Simulation summary

Ba2O3 [C2/m, #12] by r2SCAN meta-GGA -> calculated least direct gap 2.33 eV